First-principles data

| formula | symmetry | method | unit-cell volume (Z = 2) [Å³] | volume per atom [Å³] |
|---|---|---|---|---|
| KCuWS4 | I-4, no. 82 | r2SCAN | 354.2 | 25.30 |